Q: What does r²SCAN give for Ge2Te3 (R-3, No. 148) (carriers: holes, per-atom: 0.1)?
A: The r2SCAN Tc for p-type doping of 0.1 holes per atom is 2.3 K, the superconducting Tc from an anisotropic r2SCAN calculation at a hole concentration of 0.1 per atom is 2.5 K, the r2SCAN electron-phonon coupling constant λ at a doping of 0.1 holes per atom is 0.84 and the Allen–Dynes log-average phonon frequency (0.1 holes/atom, r2SCAN) is 4.4 meV.